Computed values

At the r2SCAN+rVV10 with HSE06 band edges level, Li on Cd's site in CdGaSbSe (space group R3m) (in the growth that favours it most) shows an E_form (E_F at midgap) of 0.33 eV.
At the r2SCAN+U shifted to the HSE06 gap level, VTi3Li3O8 (space group C2/m) shows a n(589 nm) at 17° from the b axis of 1.75, a RI at 589 nm (close to the ab-plane normal) of 1.99 and a refractive index at 589 nm for light polarized at 17° to a of 2.27.
At the r2SCAN+D3(BJ) level, a sheet of GeSeTe (space group P3m1) (2 layers) shows a density of states within about 0.2 eV of the Fermi energy of 0.505 states/eV per atom.
At the DFT-r2SCAN level, the (100) surface of perovskite-type InSc3B shows a surface energy σ of 1.23 J/m².
According to DFT-r2SCAN, Al2La6SiS14 (space group P3) has a longitudinal piezoelectric e constant maximised over direction of 0.45 C/m2, a piezoelectric coefficient d_33 maximized over crystal orientation of 12.8 pC/N, a largest piezoelectric shear constant d of 16.0 pC/N, a hydrostatic piezoelectric strain coefficient (magnitude) of 0.0 pC/N, a maximum longitudinal piezoelectric voltage coefficient of 75.3 mV m/N and a maximum thickness-mode electromechanical coupling coefficient k_t² of 1.6 %.
According to DFT-r2SCAN, TaFe2Pt (space group I-4m2) has a Fe–Pt nearest-neighbor distance of 2.66 Å and a Ta–Fe nearest-neighbor distance of 2.66 Å.
According to DFT-r2SCAN, GaIr2BaSi (space group P4/nmm) has a ρλ along the worst axis of 25.0 ×10⁻¹⁶ Ω m².
According to DFT-r2SCAN, AlNiMg (space group Imma) has an ε_2 at 3 eV excluding the intraband (Drude) term of 16 and an ε_2 at 5 eV excluding the intraband (Drude) term of 6.9.
At the r2SCAN shifted to the HSE06 gap level, AlCuSeS (space group Cc) shows a calculated absorption threshold measured from the band-gap energy of 0.21 eV, an energy at which direct absorption first reaches 10 per micrometre of 3.89 eV, a coefficient of direct absorption for 589 nm light of 0.00 per μm and a theoretical maximum power conversion efficiency of a 0.5 μm thick solar cell from direct absorption of 6.4 %.
At the DFT-r2SCAN level, IrFe5 (space group Cmmm) shows a hyperbolic spectral bandwidth Δ(ħω) of 0.00 eV and a mean imaginary dielectric constant ε₂ due to interband transitions at wavelengths of 800 to 2500 nm of 34.
According to r2SCAN with the coupling to phonons, Ba3GaGe3 (space group Imm2) has an electronic heat capacity coefficient γ_el (r2SCAN functional) of 10.24 mJ/(mol K²).
At the DFT-PBEsol level, dhcp cobalt (space group P63/mmc) shows a λ_ep (minority spin) of 0.57 and an electron–phonon transport coupling constant λ_tr for minority-spin carriers of 0.60.
At the DFT-HSE06 level, As on Se's site in CuAlP2Se6 (space group R3) (site 9b at 0.03 0.65 0.98) shows a (+/0) defect level above the top of the valence band of 0.36 eV, a (+/0) defect level below the bottom of the conduction band of 1.91 eV, a (0/-) defect level above the top of the valence band of 1.18 eV and a (0/-) defect level below the bottom of the conduction band of 1.08 eV.
At the EAM (force field) level, Al6NiTi (space group C2/m) (under an applied pressure of 2.5 GPa) (remark: doubtful: it relaxed to a cell whose proportions differ from the given one's by over 8%) shows an atomic volume of 15.7 Å³ per atom.
According to HSE06+SOC, electrons in ZnCuYAs2 (space group P3m1) has a S at carrier concentration 1e+18 cm⁻³ and T = 600 K of -209 uV/K, a S at carrier concentration 1e+19 cm⁻³ and T = 600 K of -406 uV/K, a S at carrier concentration 1e+20 cm⁻³ and T = 600 K of -233 uV/K and a S at carrier concentration 1e+21 cm⁻³ and T = 600 K of -104 uV/K.
At the r2SCAN+U level, LiFeSeO4Cl (space group P21/m) shows a calculated band gap E_g of 2.70 eV.